According to r2SCAN+rVV10, P63/mmc La(0001) on I41md TaAs(101) has a separation work of 3.30 J m⁻², a shortest distance across the interface of 2.88 Å and a work function difference (La minus TaAs) of -2.07 eV.